DFT results

| Compound | Space group | Functional | Remark | Result |
|---|---|---|---|---|
| WNb2Mo3Co7 | R3m, rhombohedral | r2SCAN | doubtful | unit cell volume (hexagonal axes) 514.5 Å³; number of atoms in the cell 39 |
| SnO2 | P6_222, hexagonal | PBEsol | - | unit cell volume (9 atoms) 202.6 Å³ |
| Pt2NiCu9 | P4/mmm, tetragonal | EAM (force field) | - | unit cell volume (Z = 1) 140.3 Å³ |
| CaAu2 | I4/mmm | r2SCAN+rVV10 | - | unit cell volume (6 atoms) 125.3 Å³ |
| InGeTe3 | R-3, rhombohedral | r2SCAN+rVV10 | - | unit cell volume (hexagonal axes) 954.6 Å³; number of formula units Z 6; volume per atom 31.82 Å³ |
| W2Mo2S5Se3 | P3m1, trigonal | PET-MAD-S 1.6+D3(BJ) (machine-learned potential) | - | unit cell volume (12 atoms) 226.3 Å³ |
| Al6Sb5As | Pm, monoclinic | PBEsol | - | unit cell volume 338.3 Å³; number of atoms in the cell 12 |
| InSbSe | Pnma | r2SCAN | - | unit cell volume 369.0 Å³; number of atoms in the cell 12 |
| Lu4IrCuZn2 | R-3m, rhombohedral | PBEsol | - | unit cell volume (hexagonal axes) 460.0 Å³; number of formula units Z 3 |
| Rb2TlAsF6 | R3, rhombohedral | r2SCAN | - | unit cell volume (hexagonal axes) 594.6 Å³; number of atoms in the cell 30 |
| YScAu2Si2 | P3m1 | r2SCAN | - | unit cell volume (6 atoms) 114.2 Å³; volume per atom 19.04 Å³ |
| rhombohedral B4C | R-3m | LAK | - | unit cell volume (hexagonal axes, Z = 9) 335.6 Å³; volume per atom 7.458 Å³ |
| Ir4Ni5Pt | Amm2, orthorhombic | PET-OMat-S (machine-learned potential) | - | unit cell volume (Z = 2) 257.3 Å³ |
| Tl2P2S6 | Immm, orthorhombic | r2SCAN+rVV10 | - | unit cell volume (Z = 2) 484.6 Å³; volume per atom 24.23 Å³ |
| InGaBi2 | Fdd2 | PBEsol | - | unit cell volume 1104 Å³; number of formula units Z 8 |
| TaNi2Si2 | Fmmm, orthorhombic | PBEsol | - | unit cell volume (20 atoms) 251.8 Å³; volume per atom 12.59 Å³ |
| Li2MgSiTe2Se2 | Pc, monoclinic | r2SCAN+rVV10 | - | unit cell volume 423.5 Å³; number of atoms in the cell 16; volume per atom 26.47 Å³ |
| columbite-type NiV2O6 | Pbcn, orthorhombic | r2SCAN+U | - | unit cell volume 354.2 Å³; number of atoms in the cell 36; volume per atom 9.840 Å³ |
| ZnInGaSeS3 | P1, triclinic | r2SCAN | - | unit cell volume 165.3 Å³; number of formula units Z 1; volume per atom 23.61 Å³ |
| Ba2Sr2Nb2O9 | P6_3/m, hexagonal | r2SCANh | - | unit cell volume 485.7 Å³; number of atoms in the cell 30 |
| Be3FeO4 | P-43m, cubic | r2SCAN+U | - | unit cell volume 65.76 Å³; number of atoms in the cell 8; volume per atom 8.220 Å³ |
| ScAuS2 | P3m1 | HSE06 | - | unit cell volume (4 atoms) 82.89 Å³; volume per atom 20.72 Å³ |
| HfAsP | P4/nmm, tetragonal | PBEsol | - | unit cell volume 101.7 Å³; number of formula units Z 2 |
| BaCaSn2O6 | P4/mmm, tetragonal | r2SCAN | - | unit cell volume (10 atoms) 135.7 Å³; volume per atom 13.57 Å³ |